When MgZnS2 (P-4m2) is calculated with r2SCAN meta-GGA, the bulk over shear modulus is 2.58, the longitudinal sound speed is 5.85 km/s, the transverse sound speed is 2.96 km/s, the mean sound speed is 3.32 km/s, the Debye temperature is 358 K and the minimum lattice thermal conductivity is 0.86 W/(m K).

We ran r2SCAN meta-GGA on tetragonal Sc₃RuZn₂ (No. 123) (remark: metallic, and in good metals electrons carry most of the heat) and found that its bulk over shear modulus is 1.85, its longitudinal sound speed is 5.44 km/s, its transverse sound speed is 3.05 km/s, its mean sound speed is 3.39 km/s, its Debye temperature is 387 K and its minimum lattice thermal conductivity is 0.94 W/(m K).

We ran r2SCAN meta-GGA on monoclinic Y₂CuP₂O (No. 12) and found that its bulk over shear modulus is 2.12, its longitudinal sound speed is 5.77 km/s, its transverse sound speed is 3.10 km/s, its mean sound speed is 3.47 km/s, its Debye temperature is 398 K and its minimum lattice thermal conductivity is 0.99 W/(m K).

We ran r2SCAN meta-GGA on rhombohedral Hf₂Rh₃In₂ (No. 166) (remark: metallic, and in good metals electrons carry most of the heat) and found that its bulk over shear modulus is 2.53, its longitudinal sound speed is 4.44 km/s, its transverse sound speed is 2.26 km/s, its mean sound speed is 2.53 km/s, its Debye temperature is 285 K and its minimum lattice thermal conductivity is 0.71 W/(m K).

When CaSn2 (R-3m) is calculated with r2SCAN meta-GGA (remark: metallic, and in good metals electrons carry most of the heat), the bulk over shear modulus is 1.43, the longitudinal sound speed is 4.03 km/s, the transverse sound speed is 2.43 km/s, the mean sound speed is 2.68 km/s, the Debye temperature is 253 K and the minimum lattice thermal conductivity is 0.50 W/(m K).

When Ba2NiRhSn4 (Amm2) is calculated with r2SCAN meta-GGA (remark: metallic, and in good metals electrons carry most of the heat), the bulk over shear modulus is 2.28, the longitudinal sound speed is 3.54 km/s, the transverse sound speed is 1.86 km/s, the mean sound speed is 2.08 km/s, the Debye temperature is 208 K and the minimum lattice thermal conductivity is 0.46 W/(m K).

We ran r²SCAN+U+rVV10 on V2WBr12 (C2/m) and found that its bulk over shear modulus is 1.59, its longitudinal sound speed is 2.55 km/s, its transverse sound speed is 1.49 km/s, its mean sound speed is 1.66 km/s, its Debye temperature is 161 K and its minimum lattice thermal conductivity is 0.33 W/(m K).

We ran r2SCAN meta-GGA on tetragonal MoFeNiRh (No. 119) (remark: metallic, and in good metals electrons carry most of the heat) and found that its bulk over shear modulus is 2.23, its longitudinal sound speed is 6.11 km/s, its transverse sound speed is 3.24 km/s, its mean sound speed is 3.62 km/s, its Debye temperature is 459 K and its minimum lattice thermal conductivity is 1.3 W/(m K).

When cubic Ce₆Mg₂₃P (No. 225) is calculated with r2SCAN meta-GGA (remark: metallic, and in good metals electrons carry most of the heat), the bulk over shear modulus is 1.57, the longitudinal sound speed is 4.89 km/s, the transverse sound speed is 2.87 km/s, the mean sound speed is 3.18 km/s, the Debye temperature is 321 K and the minimum lattice thermal conductivity is 0.68 W/(m K).

We ran r2SCAN meta-GGA on rhombohedral Ca₄Y₃ScSe₈ (No. 166) (remark: metallic, and in good metals electrons carry most of the heat) and found that its bulk over shear modulus is 1.54, its longitudinal sound speed is 5.13 km/s, its transverse sound speed is 3.02 km/s, its mean sound speed is 3.35 km/s, its Debye temperature is 344 K and its minimum lattice thermal conductivity is 0.74 W/(m K).

We ran r2SCAN meta-GGA on tetragonal SrAu₂InAl (No. 119) (remark: metallic, and in good metals electrons carry most of the heat) and found that its bulk over shear modulus is 3.28, its longitudinal sound speed is 3.41 km/s, its transverse sound speed is 1.59 km/s, its mean sound speed is 1.79 km/s, its Debye temperature is 186 K and its minimum lattice thermal conductivity is 0.45 W/(m K).

We ran r2SCAN meta-GGA on orthorhombic Ca₃GaSi₃ (No. 44) (remark: metallic, and in good metals electrons carry most of the heat) and found that its bulk over shear modulus is 1.38, its longitudinal sound speed is 6.37 km/s, its transverse sound speed is 3.87 km/s, its mean sound speed is 4.27 km/s, its Debye temperature is 448 K and its minimum lattice thermal conductivity is 0.97 W/(m K).

When Hf3Fe2Ag (P4/mmm) is calculated with r2SCAN meta-GGA (remark: metallic, and in good metals electrons carry most of the heat), the bulk over shear modulus is 2.34, the longitudinal sound speed is 4.11 km/s, the transverse sound speed is 2.14 km/s, the mean sound speed is 2.40 km/s, the Debye temperature is 277 K and the minimum lattice thermal conductivity is 0.70 W/(m K).

When C12H6N2O2S2 (P21/c) is calculated with r²SCAN+rVV10, the bulk over shear modulus is 2.17, the longitudinal sound speed is 4.03 km/s, the transverse sound speed is 2.15 km/s, the mean sound speed is 2.40 km/s, the Debye temperature is 321 K and the minimum lattice thermal conductivity is 0.93 W/(m K).

When monoclinic Sr₅As₂P₆ (No. 12) is calculated with r²SCAN+rVV10, the bulk over shear modulus is 1.46, the longitudinal sound speed is 5.01 km/s, the transverse sound speed is 3.00 km/s, the mean sound speed is 3.32 km/s, the Debye temperature is 333 K and the minimum lattice thermal conductivity is 0.69 W/(m K).

When AgPtF6 (P-1) is calculated with r2SCAN meta-GGA, the bulk over shear modulus is 2.68, the longitudinal sound speed is 2.87 km/s, the transverse sound speed is 1.43 km/s, the mean sound speed is 1.61 km/s, the Debye temperature is 200 K and the minimum lattice thermal conductivity is 0.56 W/(m K).

When monoclinic Sn₂S₃ (No. 11) is calculated with r²SCAN+rVV10, the bulk over shear modulus is 1.96, the longitudinal sound speed is 3.47 km/s, the transverse sound speed is 1.91 km/s, the mean sound speed is 2.13 km/s, the Debye temperature is 219 K and the minimum lattice thermal conductivity is 0.48 W/(m K).

We ran r2SCAN meta-GGA on tetragonal Y₂Pd₄SnGe₃ (No. 115) (remark: metallic, and in good metals electrons carry most of the heat) and found that its bulk over shear modulus is 3.78, its longitudinal sound speed is 4.41 km/s, its transverse sound speed is 1.95 km/s, its mean sound speed is 2.20 km/s, its Debye temperature is 245 K and its minimum lattice thermal conductivity is 0.65 W/(m K).

We ran r²SCAN+rVV10 on tetragonal Sn₃GeTe₄ (No. 123) (remark: metallic, and in good metals electrons carry most of the heat) and found that its bulk over shear modulus is 1.42, its longitudinal sound speed is 3.82 km/s, its transverse sound speed is 2.30 km/s, its mean sound speed is 2.55 km/s, its Debye temperature is 243 K and its minimum lattice thermal conductivity is 0.48 W/(m K).

When Rh2FeGe (I4/mmm) is calculated with r2SCAN meta-GGA (remark: metallic, and in good metals electrons carry most of the heat), the bulk over shear modulus is 2.74, the longitudinal sound speed is 5.65 km/s, the transverse sound speed is 2.80 km/s, the mean sound speed is 3.14 km/s, the Debye temperature is 393 K and the minimum lattice thermal conductivity is 1.1 W/(m K).

When rhombohedral GaGeSb (No. 166) is calculated with r²SCAN+rVV10 (remark: metallic, and in good metals electrons carry most of the heat), the bulk over shear modulus is 1.64, the longitudinal sound speed is 4.39 km/s, the transverse sound speed is 2.55 km/s, the mean sound speed is 2.83 km/s, the Debye temperature is 282 K and the minimum lattice thermal conductivity is 0.59 W/(m K).

When trigonal Mg₂ZnO₃ (No. 164) is calculated with r2SCAN meta-GGA, the bulk over shear modulus is 1.68, the longitudinal sound speed is 8.13 km/s, the transverse sound speed is 4.69 km/s, the mean sound speed is 5.20 km/s, the Debye temperature is 733 K and the minimum lattice thermal conductivity is 2.2 W/(m K).

We ran r2SCAN meta-GGA on cubic ZrFe₄Sb (No. 216) (remark: metallic, and in good metals electrons carry most of the heat) and found that its bulk over shear modulus is 2.08, its longitudinal sound speed is 5.53 km/s, its transverse sound speed is 2.99 km/s, its mean sound speed is 3.34 km/s, its Debye temperature is 405 K and its minimum lattice thermal conductivity is 1.1 W/(m K).

We ran r2SCAN meta-GGA on tetragonal V₄WCr₅ (No. 123) (remark: metallic, and in good metals electrons carry most of the heat) and found that its bulk over shear modulus is 2.15, its longitudinal sound speed is 5.61 km/s, its transverse sound speed is 3.01 km/s, its mean sound speed is 3.36 km/s, its Debye temperature is 427 K and its minimum lattice thermal conductivity is 1.2 W/(m K).

When Y2O2Te (I4/mmm) is calculated with r2SCAN meta-GGA, the bulk over shear modulus is 2.02, the longitudinal sound speed is 4.94 km/s, the transverse sound speed is 2.70 km/s, the mean sound speed is 3.01 km/s, the Debye temperature is 335 K and the minimum lattice thermal conductivity is 0.80 W/(m K).

When tetragonal Y₉Mg₅Rh₄ (No. 123) is calculated with r2SCAN meta-GGA (remark: metallic, and in good metals electrons carry most of the heat), the bulk over shear modulus is 2.18, the longitudinal sound speed is 4.37 km/s, the transverse sound speed is 2.33 km/s, the mean sound speed is 2.60 km/s, the Debye temperature is 266 K and the minimum lattice thermal conductivity is 0.59 W/(m K).

We ran r2SCAN meta-GGA on orthorhombic LaY₇Sc₂ (No. 71) (remark: metallic, and in good metals electrons carry most of the heat) and found that its bulk over shear modulus is 1.53, its longitudinal sound speed is 4.00 km/s, its transverse sound speed is 2.36 km/s, its mean sound speed is 2.62 km/s, its Debye temperature is 245 K and its minimum lattice thermal conductivity is 0.48 W/(m K).

We ran r²SCAN+rVV10 on tetragonal BaMnSbF (No. 129) and found that its bulk over shear modulus is 1.75, its longitudinal sound speed is 3.86 km/s, its transverse sound speed is 2.20 km/s, its mean sound speed is 2.44 km/s, its Debye temperature is 251 K and its minimum lattice thermal conductivity is 0.55 W/(m K).

We ran r2SCAN meta-GGA on orthorhombic SrMg₄Ag (No. 51) (remark: metallic, and in good metals electrons carry most of the heat) and found that its bulk over shear modulus is 1.76, its longitudinal sound speed is 4.46 km/s, its transverse sound speed is 2.54 km/s, its mean sound speed is 2.82 km/s, its Debye temperature is 283 K and its minimum lattice thermal conductivity is 0.60 W/(m K).

When Zr5MnSb3 (P-62m) is calculated with r2SCAN meta-GGA (remark: metallic, and in good metals electrons carry most of the heat), the bulk over shear modulus is 1.91, the longitudinal sound speed is 5.05 km/s, the transverse sound speed is 2.80 km/s, the mean sound speed is 3.12 km/s, the Debye temperature is 336 K and the minimum lattice thermal conductivity is 0.78 W/(m K).

We ran r2SCAN meta-GGA on tetragonal Ba₂Mg₃GaGe₄ (No. 115) (remark: metallic, and in good metals electrons carry most of the heat) and found that its bulk over shear modulus is 1.82, its longitudinal sound speed is 4.18 km/s, its transverse sound speed is 2.35 km/s, its mean sound speed is 2.62 km/s, its Debye temperature is 269 K and its minimum lattice thermal conductivity is 0.59 W/(m K).

When monoclinic C₆H₁₂MnN₈O₂ (No. 15) is calculated with r²SCAN+rVV10, the bulk over shear modulus is 2.86, the longitudinal sound speed is 4.11 km/s, the transverse sound speed is 2.01 km/s, the mean sound speed is 2.25 km/s, the Debye temperature is 317 K and the minimum lattice thermal conductivity is 1.0 W/(m K).